Calculated properties

* rhombohedral BiRb2SbTe4 (R-3m, rhombohedral): r2SCAN+rVV10 crystallographic density Dx 5.59 g/cm³, formation energy with respect to competing phases 1 meV/atom, E_coh 2.79 eV atom⁻¹
* triclinic Cu7Cs18O8Te5 (P1, triclinic): r²SCAN crystallographic density Dx 4.21 g/cm³, formation energy with respect to competing phases 32 meV/atom, E_coh 3.06 eV atom⁻¹, density of states at the Fermi energy 0.30 per eV per atom